{"compound": "Ca2MgPoO6", "space_group": "P21/c", "method": "DFT (r2SCAN)", "energy above hull [meV/atom]": 0.0, "cohesive energy [eV/atom]": 4.81, "density [g/cm³]": 5.47, "formation energy with spin-orbit coupling [eV/atom]": -2.231}
{"compound": "orthorhombic Ti6Co5Ir", "space_group": "Immm, no. 71", "system": "under uniaxial strain of -2% in the [010] direction", "method": "hybrid DFT (HSE06)", "calculated band gap [eV]": 0.0}
{"compound": "rhombohedral Ba8Rh3Pt", "space_group": "R-3m, no. 166", "method": "r²SCAN+rVV10", "unscreened plasma energy of free electrons [eV]": 2.86, "least unscreened plasma energy over polarisations [eV]": 2.73, "lowest plasmon [eV]": 5.67, "sunlight absorbed by an opaque piece [%]": 57, "daylight through a 10 nm film [%]": 37, "width of hyperbolic range [eV]": 0.00}
{"compound": "rhombohedral Y6MoO12", "space_group": "R-3, no. 148", "system": "interstitial H atom (H_i)", "method": "hybrid DFT (HSE06)", "remark": "further charges may be stable", "zero phonon line (hole capture at charge 0) [eV]": 2.92, "relaxation energy (hole capture at charge 0) [eV]": 1.10, "mean phonon energy (hole capture at charge 0) [meV]": 75, "lower bound on the Huang Rhys factor (hole capture at charge 0)": 14.7, "classical barrier to nonradiative capture (hole capture at charge 0) [eV]": 0.75, "emission peak if radiative (hole capture at charge 0) [eV]": 1.82}
{"compound": "orthorhombic MgNi2H3", "space_group": "Cmce, no. 64", "method": "r²SCAN + SOC", "remark": "The undoped crystal's own electrons and holes change the coefficient by 10 μV/K or more up to 10²⁰ per cm³ at 300 K, up to 10²¹ at 600 K and up to 10²¹ at 900 K, and the second set's often at heavier doping and lower temperature too. Those values hang on the overlap, and on giving electrons and holes the same relaxation time. r2SCAN can close a real gap", "undoped Seebeck coefficient (c, 300 K) [μV/K]": -4, "undoped Seebeck coefficient (c, 600 K) [μV/K]": -7, "undoped Seebeck coefficient (c, 900 K) [μV/K]": -11}
{"compound": "Ti4PtIn", "space_group": "C2/m", "method": "DFT (r2SCAN)", "nearest neighbours (Ti–Pt) [Å]": 2.73, "nearest neighbours (Ti–In) [Å]": 2.86}
{"compound": "monoclinic Sr2InTaO6", "space_group": "C2/m, no. 12", "system": "In vacancy defect (Vac_In)", "method": "r²SCAN with HSE06 band edges", "remark": "further charges may be stable", "zero phonon line (electron capture at charge +1) [eV]": 4.05, "relaxation energy (electron capture at charge +1) [eV]": 3.59}
{"compound": "tetragonal K5AuO2S", "space_group": "P4/mmm, no. 123", "method": "SevenNet-l3i5 (machine-learned potential)", "lowest optical phonon at the zone centre (negative if imaginary) [cm⁻¹]": 26.73}
{"compound": "V2Te", "space_group": "P4/nmm", "system": "neutral V vacancy, site 2c at 0.25 0.25 0.81, V-rich", "method": "r²SCAN+rVV10", "unrelaxed formation energy [eV]": 1.94, "change of net moment [μB]": 2.9}
{"compound": "tetragonal K2PBr5", "space_group": "I4mm, no. 107", "method": "SevenNet-l3i5 (machine-learned potential)", "shear modulus (Hill average) [GPa]": 4.76, "Young's modulus (Hill average) [GPa]": 12.08, "elastic constant C11 [GPa]": 16.35, "elastic constant C12 [GPa]": 5.18, "elastic constant C13 [GPa]": 5.82, "elastic constant C33 [GPa]": 12.86}
{"compound": "orthorhombic ZrCr2CP", "space_group": "Cmcm, no. 63", "method": "DFT (r2SCAN)", "band centre from the Fermi level (filled shells, P 3p) [eV]": -5.23}
{"compound": "triclinic ZnGa2Te3S", "space_group": "P1, no. 1", "method": "r²SCAN and r²SCAN+rVV10", "static permittivity": 11}